DFT results

formula	symmetry	theory	result
Bi₂RuO₅	Immm	r2SCAN+rVV10	conventional cell volume (16 atoms) 215.8 Å³
antifluorite Rb₂O	-	DFT-PBE	cell volume V 324.4 Å³; number of formula units Z 4
LaMg₂Si₂	P3̄m1	MS2	conventional cell volume 121.9 Å³; number of atoms in the cell 5; volume per atom 24.37 Å³
IrS₂	Pnma	rev-vdW-DF2	unit cell volume 405.1 Å³; number of formula units Z 8
HfPdGe	Cmc2₁	DFT-PBEsol	cell volume (12 atoms) 204.5 Å³; volume per atom 17.04 Å³
CuGaSSe	P6̄m2	PBE+D3(BJ)	volume of the unit cell 171.7 Å³; number of atoms in the cell 8
Li₂NiIn	F4̄3m	WC	unit cell volume (16 atoms) 230.5 Å³; volume per atom 14.40 Å³
Cs₄STe	R3̄m	PBEsol0	volume of the conventional unit cell (hexagonal axes) 894.9 Å³; number of atoms in the cell 18